Calculated properties

| Crystal | Space group | Theory | Absorption of a small sphere in water (400 to 700 nm) [μm²/μm³] | Absorption of a small sphere in water (700 to 1350 nm) [μm²/μm³] |
|---|---|---|---|---|
| Zn₈In | #139 | DFT (r2SCAN) | 6.7 | 0.22 |
| Sr₂NiSbN | #123 | DFT (r2SCAN) | 21 | 3.1 |
| PdAuS₂ | #166 | DFT (r2SCAN) | 16 | 8.2 |
| EuOsIrSi₂ | #119 | DFT (r2SCAN) | 16 | 8.6 |
| VMo₂ | #12 | DFT (r2SCAN) | 9.9 | 3.7 |
| Mo₄BeB₃ | #25 | DFT (r2SCAN) | 14 | 4.9 |
| ThMgHg | #189 | DFT (r2SCAN) | 19 | 3.3 |
| Zr₃N | #167 | DFT (r2SCAN) | 16 | 5.0 |